{"compound": "Ag4CaP2", "space_group": "Cmmm, #65", "method": "MACE-MPA-0 (machine-learned potential)", "min. optical phonon freq. at Γ (imag. as negative) [cm-1]": 65.53}
{"compound": "PbCa3S4", "space_group": "P4/mmm, #123", "system": "2 GPa", "method": "DFT-PBEsol", "min. optical phonon freq. at Γ (imag. as negative) [cm-1]": 51.50}
{"compound": "AlGa2Tl2Sb5", "space_group": "R3m, #160", "method": "DFT-PBEsol", "min. optical phonon freq. at Γ (imag. as negative) [cm-1]": 19.88}
{"compound": "Sn4Cu2Bi", "space_group": "R-3m, #166", "method": "SevenNet-0 (machine-learned potential)", "min. optical phonon freq. at Γ (imag. as negative) [cm-1]": 29.48}
{"compound": "rock-salt CaO", "space_group": "Fm-3m", "system": "-1.6% uniaxial strain along [110]", "method": "DFT (LDA)", "min. optical phonon freq. at Γ (imag. as negative) [cm-1]": 280.9, "mean electronic dielectric constant ε_∞": 3.887, "n_∞ (orientational average)": 1.972, "observed": "unstrained CaO (Fm-3m): electronic permittivity 3.28 (square of refractive index); unstrained CaO (NaCl type, Fm-3m): refractive index 1.84 (average over various wavelengths)"}
{"compound": "BiSnCu", "space_group": "P63mc, #186", "method": "HISS", "min. optical phonon freq. at Γ (imag. as negative) [cm-1]": 29.69}
{"compound": "PdSnTe3S", "space_group": "Cm, #8", "method": "HSE06+D3(BJ)", "remark": "doubtful", "min. optical phonon freq. at Γ (imag. as negative) [cm-1]": 46.24}
{"compound": "nickel germanate", "space_group": "Fd-3m, #227", "system": "12 GPa", "method": "rigid-ion Morse (force field)", "min. optical phonon freq. at Γ (imag. as negative) [cm-1]": 180.9}
{"compound": "Ta4NbW", "space_group": "C2/m", "system": "-0.8% biaxial strain in the (010) plane", "method": "PET-OMAD-S (machine-learned potential)", "min. optical phonon freq. at Γ (imag. as negative) [cm-1]": 94.31}
{"compound": "ZnRh2TiLa", "space_group": "I-4m2, #119", "method": "DFT-PBEsol", "min. optical phonon freq. at Γ (imag. as negative) [cm-1]": 90.90}
{"compound": "MoWSi", "space_group": "Pmmn, #59", "method": "PET-MAD-S 1.6 (machine-learned potential)", "min. optical phonon freq. at Γ (imag. as negative) [cm-1]": 125.4}
{"compound": "AlCo3Mn2", "space_group": "Cmmm, #65", "system": "(100) in-plane biaxial strain of +2.25%, no out-of-plane cell relaxation", "method": "DFT-r2SCAN", "min. optical phonon freq. at Γ (imag. as negative) [cm-1]": 148.7}